Simulation summary

BaP15 (space group P-1) was studied in r²SCAN+rVV10, where its enthalpy of formation equals -0.19 eV per atom.